DFT results

Formula & Method & Remark & Energy of adsorbed O [eV] \\
\hline
Cu$_{3}$Ga on Ru(0001) at a strain of −1%, a temperature of 300 °C and a pressure of 10000 Pa & RPBE & counted from water less hydrogen & 0.86 \\